r2SCAN gives IrLaZn₂ [R3m, #160] a total DOS at the Fermi energy calculated with SOC of 0.61 per eV per atom and an atomization energy per atom with SOC of 3.78 eV atom⁻¹.

r2SCAN gives MgSb₂Sc₆ [P6̄2m, #189] a total DOS at the Fermi energy calculated with SOC of 0.74 per eV per atom.

r2SCAN gives Hf4IrAs [P4/mcc] a total DOS at the Fermi energy calculated with SOC of 0.79 per eV per atom.

r2SCAN predicts that NiTa₅ [C2/m, #12] has a total DOS at the Fermi energy calculated with SOC of 0.80 per eV per atom and an atomization energy per atom with SOC of 7.05 eV atom⁻¹.